Computed values

Crystal	Space group	Method	Result
Nd2Cu(SO4)2(TeO3)2	P-1	r2SCAN meta-GGA	mean force-constant self-term for Nd 207 N/m; mean force-constant self-term for Cu 204 N/m; mean force-constant self-term for Te 459 N/m; mean force-constant self-term for S 1221 N/m; mean force-constant self-term for O 295 N/m
Ba2Ho(BO3)2Cl	P21/m	r2SCAN meta-GGA	mean force-constant self-term for Ba 93 N/m; mean force-constant self-term for Ho 259 N/m; mean force-constant self-term for B 620 N/m; mean force-constant self-term for O 303 N/m; mean force-constant self-term for Cl 37 N/m
cadmium zinc oxide CdZn2O3	Cc	r2SCAN meta-GGA	mean force-constant self-term for Cd 154 N/m; mean force-constant self-term for Zn 168 N/m; mean force-constant self-term for O 186 N/m
zinc nickel aluminum oxide ZnNiAlO4	C2/c	r2SCAN+U	mean force-constant self-term for Zn 184 N/m; mean force-constant self-term for Ni 421 N/m; mean force-constant self-term for Al 305 N/m; mean force-constant self-term for O 254 N/m
(H3O)LiSO4	Pna21	r2SCAN meta-GGA	mean force-constant self-term for Li 67 N/m; mean force-constant self-term for H 202 N/m; mean force-constant self-term for S 1267 N/m; mean force-constant self-term for O 429 N/m
Ba3La2(CO3)5F2	C2/m	r2SCAN meta-GGA	mean force-constant self-term for Ba 89 N/m; mean force-constant self-term for La 197 N/m; mean force-constant self-term for C 900 N/m; mean force-constant self-term for O 383 N/m; mean force-constant self-term for F 55 N/m
Ca2Mn3O8	C2/m	r2SCAN+U	mean force-constant self-term for Ca 149 N/m; mean force-constant self-term for Mn 461 N/m; mean force-constant self-term for O 227 N/m
SrIn2Se2S2	Cccm	r2SCAN+rVV10	mean force-constant self-term for Sr 59 N/m; mean force-constant self-term for In 153 N/m; mean force-constant self-term for Se 109 N/m; mean force-constant self-term for S 111 N/m
beta-MgPd3	-	r2SCAN meta-GGA	mean force-constant self-term for Mg 81 N/m; mean force-constant self-term for Pd 121 N/m
Li2O2 (dilithium peroxide)	P-6m2	r2SCAN meta-GGA	mean force-constant self-term for Li 76 N/m; mean force-constant self-term for O 195 N/m
Na4SiO4 (tetrasodium silicate)	P-1	r2SCAN meta-GGA	mean force-constant self-term for Na 68 N/m; mean force-constant self-term for Si 711 N/m; mean force-constant self-term for O 246 N/m
titanium germanide Ti5Ge4	Pnma	r2SCAN meta-GGA	mean force-constant self-term for Ti 164 N/m; mean force-constant self-term for Ge 173 N/m
strontium zinc fluoride Sr4Zn6F19	I23	r2SCAN meta-GGA	mean force-constant self-term for Sr 86 N/m; mean force-constant self-term for Zn 154 N/m; mean force-constant self-term for F 76 N/m
NiMnSe2	P-3m1	r2SCAN meta-GGA	mean force-constant self-term for Ni 81 N/m; mean force-constant self-term for Mn 70 N/m; mean force-constant self-term for Se 106 N/m
palladium silicide Pd9Si2	Pnma	r2SCAN meta-GGA	mean force-constant self-term for Pd 136 N/m; mean force-constant self-term for Si 139 N/m
PbTiO3 (lead(II) titanate)	P2/c	r2SCAN meta-GGA	mean force-constant self-term for Pb 132 N/m; mean force-constant self-term for Ti 541 N/m; mean force-constant self-term for O 194 N/m
AgSc(SeO4)2	C2/m	r2SCAN meta-GGA	mean force-constant self-term for Ag 44 N/m; mean force-constant self-term for Sc 237 N/m; mean force-constant self-term for Se 931 N/m; mean force-constant self-term for O 262 N/m
strontium platinum oxide SrPt2O6	P-31m	r2SCAN meta-GGA	mean force-constant self-term for Sr 79 N/m; mean force-constant self-term for Pt 679 N/m; mean force-constant self-term for O 216 N/m
Na4VO4(OH)	Pnma	r2SCAN meta-GGA	mean force-constant self-term for Na 58 N/m; mean force-constant self-term for V 834 N/m; mean force-constant self-term for O 249 N/m; mean force-constant self-term for H 281 N/m
sodium chromium titanium sulfide Na2Cr2TiS6	C2/m	r2SCAN meta-GGA	mean force-constant self-term for Na 36 N/m; mean force-constant self-term for Cr 174 N/m; mean force-constant self-term for Ti 120 N/m; mean force-constant self-term for S 131 N/m
gold selenide Au2Se	P4/nmm	r2SCAN+rVV10	mean force-constant self-term for Au 104 N/m; mean force-constant self-term for Se 127 N/m
Mg2MnSbO6	P1	r2SCAN+U	mean force-constant self-term for Mg 175 N/m; mean force-constant self-term for Mn 296 N/m; mean force-constant self-term for Sb 579 N/m; mean force-constant self-term for O 222 N/m
La3BeSbS7	P63	r2SCAN meta-GGA	mean force-constant self-term for La 104 N/m; mean force-constant self-term for Be 101 N/m; mean force-constant self-term for Sb 160 N/m; mean force-constant self-term for S 94 N/m
Rb2CO3	P21/c	r2SCAN meta-GGA	mean force-constant self-term for Rb 42 N/m; mean force-constant self-term for C 853 N/m; mean force-constant self-term for O 351 N/m
MgIn2Se4	R-3m	r2SCAN+rVV10	mean force-constant self-term for Mg 72 N/m; mean force-constant self-term for In 141 N/m; mean force-constant self-term for Se 112 N/m
BaAl2Sb2O7	R32	r2SCAN meta-GGA	mean force-constant self-term for Ba 73 N/m; mean force-constant self-term for Al 464 N/m; mean force-constant self-term for Sb 386 N/m; mean force-constant self-term for O 249 N/m
potassium bismuth telluride KBiTe2	R-3m	r2SCAN+rVV10	mean force-constant self-term for K 29 N/m; mean force-constant self-term for Bi 70 N/m; mean force-constant self-term for Te 63 N/m
HfCoGa	P-62m	r2SCAN meta-GGA	mean force-constant self-term for Hf 162 N/m; mean force-constant self-term for Co 143 N/m; mean force-constant self-term for Ga 141 N/m
Ba2PN3	P-1	r2SCAN meta-GGA	mean force-constant self-term for Ba 91 N/m; mean force-constant self-term for P 632 N/m; mean force-constant self-term for N 254 N/m
potassium plutonium oxide K2Pu2O7	C2/c	r2SCAN meta-GGA	mean force-constant self-term for K 39 N/m; mean force-constant self-term for Pu 669 N/m; mean force-constant self-term for O 153 N/m
BaPbGeO4	P212121	r2SCAN meta-GGA	mean force-constant self-term for Ba 107 N/m; mean force-constant self-term for Pb 136 N/m; mean force-constant self-term for Ge 559 N/m; mean force-constant self-term for O 196 N/m
Li2GeO3	Cmc21	r2SCAN meta-GGA	mean force-constant self-term for Li 77 N/m; mean force-constant self-term for Ge 596 N/m; mean force-constant self-term for O 256 N/m